Calculated properties

| compound | symmetry | method | result |
|---|---|---|---|
| Hf3Co8Cu | R3m | MACE-MPA-0 (machine-learned potential) | G_Hill 59.81 GPa; E_VRH 161.1 GPa; elastic constant C11 262.3 GPa; elastic constant C12 138.2 GPa; elastic constant C13 128.2 GPa; elastic constant C33 267.6 GPa |
| Bi2SeO6 | Ccce | MACE-MPA-0 (machine-learned potential) | G_Hill 41.62 GPa; E_VRH 113.2 GPa; VRH Poisson's ratio 0.360; speed of sound (longitudinal, polycrystalline) 5.011 km/s; S-wave velocity of the polycrystalline material 2.341 km/s; elastic Debye temperature θ_D 322.5 K |
| monoclinic RuPt5Al6 | No. 12 | MACE-MPA-0 (machine-learned potential) | G_Hill 60.28 GPa; E_VRH 163.4 GPa; maximum phonon frequency at Γ (simulation cell) 323.3 1/cm; VRH Poisson's ratio 0.355; speed of sound (longitudinal, polycrystalline) 4.748 km/s; S-wave velocity of the polycrystalline material 2.248 km/s |
| orthorhombic Nb3VMo2Si2 | No. 25 | PET-OMat-S (machine-learned potential) | G_Hill 93.65 GPa; E_VRH 241.3 GPa; maximum phonon frequency at Γ (simulation cell) 326.5 1/cm; mixing energy relative to V2MoSi and Nb2MoSi in the P42/mmc structure 19.72 meV per atom; VRH Poisson's ratio 0.288; speed of sound (longitudinal, polycrystalline) 6.386 km/s |